Fe3 Sc2 W1 (P63/mmc, no. 194); r2SCAN; resistivity × MFP, worst axis: 23.9 ×10⁻¹⁶ Ω m²
P6/mmm MgB2(10-10) on an I-42m Zr3GeO8(101) substrate; r2SCAN+rVV10 with HSE06 band edges (remark: this method failed a lab check: a barrier's change between two metals on one substrate); ΦBn: 1.40 eV; ΦBp: 4.31 eV